Computed values

DFT-r2SCAN run on ZnNi3Nb2 in Fmmm finished: permittivity at 633 nm (ε1) = 4.1, permittivity at 633 nm (ε2) = 28
DFT-r2SCAN run on Nb3BP in Cmcm finished: reflectance (450 nm) = 49 %, reflectance (550 nm) = 52 %, reflectance (633 nm) = 53 %, reflectance (650 nm) = 53 %